Computed values

| crystal | symmetry | functional | result |
|---|---|---|---|
| triclinic Al3AuFe3Cs4H18 | P-1, #2 | r2SCAN+rVV10 | volume of the conventional unit cell 446.9 Å³; number of formula units Z 1 |
| tetragonal Ru2MoTi3 | P4/mmm, #123 | SevenNet-0 (machine-learned potential) | volume of the conventional unit cell 90.49 Å³; number of formula units Z 1 |
| orthorhombic SnSiO4 | Cmmm, #65 | DFT (LDA) | volume of the conventional unit cell 118.3 Å³; number of formula units Z 2 |
| monoclinic Nb3PS6 | P2_1/m, #11 | DFT-r2SCAN | volume of the conventional unit cell (20 atoms) 372.5 Å³; volume per atom 18.63 Å³ |